Simulation summary

* Ag2PdAlF6 [P-1]: r²SCAN ΔE to next VB (same spin) 0.12 eV
* cubic Li2S(111)/cubic InP(111)A interface, coincidence cell 3: r2SCAN+rVV10 interface separation energy 0.819 J m⁻², minimum distance across the interface d_min 2.51 Å, interfacial dipole energy -1.01 eV